First-principles data

Task: estimate the DFT (PBEsol) result for Nb3Rh (Fm-3m).
Answer: room-temperature resistivity 20.0 μΩ cm

Q: What does DFT (PBEsol) give for orthorhombic NbS (Cmcm)?
A: The room-temperature resistivity is 34.2 μΩ cm.

Q: What does r2SCAN meta-GGA give for tetragonal CoTa4P (P4/mcc)?
A: The room-temperature resistivity is 110.0 μΩ cm.

Task: estimate the r2SCAN meta-GGA result for tetragonal AgPt5Si (P4/mmm).
Answer: room-temperature resistivity 13.0 μΩ cm